Calculated properties

An O(Te) center in InSiTe₃ (space group C2/m) (site 8j at 0.24 0.17 0.74) was studied in r2SCAN+rVV10 with HSE06 band edges, where its transition level above valence band (+2/0) equals 0.48 eV and its transition level below conduction band (+2/0) equals 0.62 eV.
Within HSE, interstitial H in Bi2CuSbO6 (space group P21/c) is found to have a transition level above valence band (+1/-1) of 2.14 eV and a transition level below conduction band (+1/-1) of 0.74 eV.